DFT results

MnFe2PtPd2 (space group P4mm, no. 99), constrained to the MnFe2PtNi2 lattice by HSE03 => total magnetic moment per atom 0.0 Bohr magnetons per atom
La2Ni4Ga3Al (space group P-4m2) by r2SCAN meta-GGA => Ni–Ga nearest-neighbor distance 2.40 Å, Ni–Al nearest-neighbor distance 2.47 Å, La–Ni nearest-neighbor distance 3.17 Å
MoAl4(101) slab (space group I4/m, no. 87), thickness t = 12.4 Å by r²SCAN+SOC => WF 4.3 eV
LaRh3B2 (space group P6/mmm, no. 191) by anisotropic Eliashberg theory in PBEsol => critical temperature within the anisotropic Migdal–Eliashberg formalism 5.9 K; vs experiment: superconducting temperature = 2.82 K (CaCu5 type)
Sc5Zr4N10 (space group C2/m) by r2SCAN meta-GGA => Fermi-level density of states 0.12 per eV per atom
CoZn (space group P4/mmm) by PBEsol+DMFT => largest persistent d-electron local moment in the paramagnet 0.790 μ_B, maximum equal-time d-shell moment 1.486 μ_B, m*/m_band 2.606
La2SeF4 (space group P42/mnm, no. 136) by r²SCAN + SOC => r2SCAN E_g w/ SOC 3.69 eV
Ba7Zr(BO3)6 (space group R-3, no. 148) by r2SCAN meta-GGA => electron band mass 4.50 m_0
LaCrUO6 (space group P-31c, no. 163) by r²SCAN+U => ΔE to next VB (same spin) 0.00 eV
SrMg6Zn2 (space group P4/mmm, no. 123) by r2SCAN meta-GGA => ε_1 at 633 nm -21, imaginary permittivity ε″ at 633 nm 18
TiSe (space group P63/mmc, no. 194), ε_[0001] = +1%, uniaxial by r2SCAN meta-GGA => frequency of the lowest Γ-point optical mode (negative values denote imaginary frequencies) 168.5 cm^-1
diamond cubic Si (space group Fd-3m, no. 227), gallium–manganese complex (Ga_{Si}–Mn_{i}) by HSE06 hybrid DFT => binding energy E_b for Ga_{Si}^- + Mn_{i}^2+ -> (Ga_{Si}–Mn_{i})^+ (positive = bound) 1.13 eV, binding energy E_b for Ga_{Si}^- + Mn_{i}^+ -> (Ga_{Si}–Mn_{i})^0 (positive = bound) 0.65 eV
Cs2FeO4 (space group Pnma, no. 62) by HSE06 hybrid DFT => electronic dielectric constant 2.90, index of refraction (n) 1.70, birefringence Δn 0.014, reflectance in the transparent region below the gap 0.068, electronic polarisability 13.6 Å³ per formula unit
Pd5SnSe (space group P4/mmm, no. 123), neutral vacant selenium site, pure-element reservoirs, 28-atom supercell by SevenNet-0 (machine-learned potential) => energy of formation 1.7 eV
Fe2ZrF8 (space group C2/m) by r²SCAN+U => formation energy from the elements -3.2 eV/atom
Sr4Cu3Mn2O4S4 (space group Ibam, no. 72) by r2SCAN meta-GGA => total magnetic moment per atom 0.0 Bohr magnetons per atom
CaCrO4 (space group I41/amd, no. 141), fluorine-on-oxygen substitution, in the growth environment that most promotes this defect by r²SCAN with HSE06 band edges => formation energy with the Fermi level at midgap 0.87 eV
Rh(001)/In2O3(0001) (corundum type) by r²SCAN+rVV10 (remark: this method failed a lab check: a work of adhesion's change between two substrates) => ideal work of separation 1.59 J/m^2, W_adh (upper limit 2 × metal surface energy) 1.59 J/m^2, contact angle θ 119 deg
CeTaN2S (space group P4mm, no. 99) by r2SCAN meta-GGA => total magnetic moment per atom 0.0 Bohr magnetons per atom
SrMgGe2O6 (space group C2/c), holes by r²SCAN + SOC (remark: The holes are so heavy that they may hop rather than move in bands, which the calculation assumes) => Seebeck coefficient S at T = 900 K and doping concentration 1e+18 cm⁻³ 853 μV/K, Seebeck coefficient S at T = 900 K and doping concentration 1e+19 cm⁻³ 655 μV/K, Seebeck coefficient S at T = 900 K and doping concentration 1e+20 cm⁻³ 457 μV/K, Seebeck coefficient S at T = 900 K and doping concentration 1e+21 cm⁻³ 258 μV/K
NaSnN (space group P63mc, no. 186) by PBEsol on HSE06 bands + SOC (remark: doubtful) => basal-plane electron mobility at room temperature 610.5 cm² V⁻¹ s⁻¹
NaScAsH (space group P63mc, no. 186), constrained to the NaAlAsH lattice by DFT (PBEsol) => c11 69.63 GPa, c12 47.92 GPa, c13 49.01 GPa, c33 39.59 GPa, c44 23.92 GPa
ScAuTe2 (space group R-3m, no. 166) by LAK => hole effective mass (harmonic mean over directions) 0.271 m_0
Y2Ni2Ga(100) slab (space group Immm, no. 71), thickness t = 8.3 Å by r²SCAN-L => N(E) within ~0.2 eV of E_F 0.825 states/eV per atom
Sc2Te2.688Se0.312 (space group Fddd, no. 70), random solid solution by r²SCAN+rVV10 => V/N 29 Å³ per atom
Ca2MnSnO6 (space group P21/c, no. 14) by r²SCAN+U => total magnetic moment per atom 0.3 Bohr magnetons per atom
CaPbCrCl6 (space group Cc, no. 9) by r²SCAN+U+rVV10 => Cr–Cl nearest-neighbor distance 2.41 Å, Ca–Cl nearest-neighbor distance 2.68 Å, Pb–Cl nearest-neighbor distance 2.77 Å
CsYIn2I6 (space group R3, no. 146) by r²SCAN+rVV10 => EFG V_zz (Cs) 2.48 ×10²¹ V/m², EFG asymmetry parameter η at the Cs site 0.00, magnitude of the Cs quadrupole coupling constant 0.206 MHz, highest NQR transition frequency for Cs 0.044 MHz, EFG V_zz (Y) -0.69 ×10²¹ V/m², EFG asymmetry parameter η at the Y site 0.00
MgZrN2 (space group Pnma, no. 62) by r²SCAN + SOC => energy separation of the spin-split valence bands 0.00 meV, valence-band linear Rashba/Dresselhaus spin-splitting coefficient 0.00 eV Å, spin-splitting energy ΔE (CB) 0.00 meV, coefficient α of the linear-in-k spin splitting in the conduction band 0.00 eV Å
Pb0.375Ge0.625Se (space group Pnma, no. 62), random solid solution by HSE06 hybrid DFT => calculated electronic band gap 1.4 eV
P63/mmc ScTe(10-10) grown on P-3m1 CaMg2Bi2(0001) by r²SCAN+rVV10 => minimum distance across the interface d_min 2.74 Å, interface dipole potential step ΔV 0.191 eV
Hf3CBi2N (space group R3m) by r2SCAN meta-GGA => V/N 19 Å³ per atom